Computed values

r2SCAN meta-GGA predicts that Li2Cu3Al (space group P-3m1) has a total spin moment of 0.00 μB/formula unit.
revTPSS gives Mn4Ru2SiGe (space group P-4m2) (remark: doubtful; another spin order may be lower) a total spin moment of 4.01 μB per formula unit.